Simulation summary

Na2RuNbO6 [R-3] was studied in DFT (r2SCAN), where its total magnetic moment per formula unit equals 3.0 μB.
Within DFT (r2SCAN), Cs2HfS3 [Cmcm] is found to have a magnetic moment of 0.00 μB/formula unit.
MgRuBr4 [Fdd2] was studied in r2SCAN+rVV10, where its magnetic moment per formula unit equals 0.00 μB.
Cs2BaF4 [I4/mmm] was studied in DFT (r2SCAN), where its total magnetic moment equals 0.00 μB per formula unit.
Within DFT (r2SCAN), SrCuO2(O2) [P-1] is found to have a net moment per formula unit of 0.00 μB.
Within DFT (r2SCAN), BaMg2(AsO4)2 [R-3] is found to have a magnetic moment of 0.00 μB/formula unit.
Within DFT (PBE), Ti6InSb [Pm-3] is found to have a magnetic moment of 0.00 μB per formula unit.
Within DFT (r2SCAN), LuCuSn [F-43m] is found to have a total spin moment per formula unit of 0.00 μB.
Within WC, Co2Fe2PtNi3 [I4mm] (remark: another spin order may be lower) is found to have a total moment μ_tot of 11.27 μB per formula unit.
Within PBEsol+SOC, GdCd3 [P63/mmc] (remark: other calculations of this phase find no net moment) is found to have a magnetic moment of 7.20 μB/formula unit.
Fe9Al2Ga [P-3m1] was studied in mBEEF (remark: another spin order may be lower), where its net moment equals 21.66 μB/formula unit.
Within DFT (PBE), LuWB4 [Cmmm] is found to have a magnetic moment per formula unit of 0.00 μB.